First-principles data

With r²SCANh, we obtain for CdZn3Si4As8 in P-4 a total (electronic + ionic) dielectric constant of 12.

With r²SCAN+rVV10 with HSE06 band edges, we obtain for I41md NbAs(103) on R3c BiAlO3(11-20) (remark: this method failed a lab check: a barrier's change between two metals on one substrate) a p-type Schottky barrier of 2.53 eV.

With r²SCAN+rVV10, we obtain for WCu2Te4 in #111 (at 300 kelvin) a phonon thermal conductivity (κph) of 3.2 W/m-K, a κL (isotopically pure) of 3.3 W/m-K, a κph with boundary scattering for 100 nm grains of 1.9 W/m-K, a lattice thermal diffusivity αL of 2.3 mm²/s, a ρc_v of 1.40 MJ/(m³ K) and a heat-capacity-weighted anharmonic phonon linewidth as a percentage of frequency of 1.0.

With r2SCAN meta-GGA, we obtain for La2MgRh4Ga3 in P-4m2 a L* of 79, a redness (a*) of -1, a CIE b* of -2 and a CIELAB chroma C* of 3.